Simulation summary

DFT (r2SCAN) gives Hf4Ti2C3Sb3 [C2/c] a calculated band gap in the presence of spin-orbit coupling of 0.00 eV.
hybrid DFT (HSE06) predicts that triclinic Ga27As26N [P1, No. 1] has a calculated band gap in the presence of spin-orbit coupling of 0.96 eV.
DFT (r2SCAN) predicts that orthorhombic MgHf2In5 [Pbam, No. 55] has a calculated band gap in the presence of spin-orbit coupling of 0.00 eV.
DFT (r2SCAN) gives tetragonal LaRuIrGa2 [I-4m2, No. 119] a calculated band gap in the presence of spin-orbit coupling of 0.00 eV.
hybrid DFT (HSE06) gives ThSbTe [P4/nmm] a calculated band gap in the presence of spin-orbit coupling of 0.00 eV.
DFT (r2SCAN) gives tetragonal La2Ir3PdSn4 [P-4m2, No. 115] a calculated band gap in the presence of spin-orbit coupling of 0.00 eV.
DFT (r2SCAN) predicts that LaAu4Ga [Cmcm] has a calculated band gap in the presence of spin-orbit coupling of 0.00 eV.
r²SCAN+rVV10 gives orthorhombic GeTaS3 [Pnma, No. 62] a calculated band gap in the presence of spin-orbit coupling of 0.00 eV.
DFT (r2SCAN) gives Zr2Pt2Zn15 [R-3m] a calculated band gap in the presence of spin-orbit coupling of 0.00 eV.
hybrid DFT (HSE06) gives a chemically disordered alloy of Ge0.929Zr0.071O2 [P4_2/mnm, No. 136] a calculated band gap in the presence of spin-orbit coupling of 3.75 eV and a calculated band gap bowing parameter of 1.47 eV.
DFT (r2SCAN) gives rhombohedral Zr3Ir4 [R-3, No. 148] a calculated band gap in the presence of spin-orbit coupling of 0.00 eV.
hybrid DFT (HSE06) predicts that Ba4CaTi5O15 [P4/mmm] has a calculated band gap in the presence of spin-orbit coupling of 3.19 eV.
DFT (r2SCAN) predicts that tetragonal Sc2MgCBi [P4/mmm, No. 123] has a calculated band gap in the presence of spin-orbit coupling of 0.00 eV.
DFT (r2SCAN) predicts that monoclinic Na3Sc2PaSe6 [C2/m, No. 12] has a calculated band gap in the presence of spin-orbit coupling of 0.00 eV.
hybrid DFT (HSE06) predicts that rhombohedral Y2Bi12HfOsO24 [R-3, No. 148] has a calculated band gap in the presence of spin-orbit coupling of 1.22 eV.
hybrid DFT (HSE06) gives trigonal La3AsTe2 [P-3m1, No. 164] a calculated band gap in the presence of spin-orbit coupling of 0.00 eV.
DFT (r2SCAN) predicts that orthorhombic HfPtAl2 [Cmcm, No. 63] has a calculated band gap in the presence of spin-orbit coupling of 0.00 eV.
DFT (r2SCAN) predicts that tetragonal NaTl2Cu2F7 [I4/mmm, No. 139] has a calculated band gap in the presence of spin-orbit coupling of 0.00 eV.
hybrid DFT (HSE06) predicts that rhombohedral In4SnGeS8 [R3m, No. 160] has a calculated band gap in the presence of spin-orbit coupling of 0.00 eV.
r²SCAN+rVV10 gives monoclinic Sn6TeSe2S3 [C2/m, No. 12] a calculated band gap in the presence of spin-orbit coupling of 0.00 eV.
DFT (r2SCAN) predicts that rhombohedral Ca3ZrTa3N8 [R-3m, No. 166] has a calculated band gap in the presence of spin-orbit coupling of 0.00 eV.
DFT (r2SCAN) gives orthorhombic thorium heptaphosphide [P2_12_12_1, No. 19] a calculated band gap in the presence of spin-orbit coupling of 0.00 eV.
DFT (r2SCAN) gives tetragonal La2Rh4Ge3Bi [P-4m2, No. 115] a calculated band gap in the presence of spin-orbit coupling of 0.00 eV.
DFT (r2SCAN) gives Ag4Au3Sn2 [C2/m] a calculated band gap in the presence of spin-orbit coupling of 0.00 eV.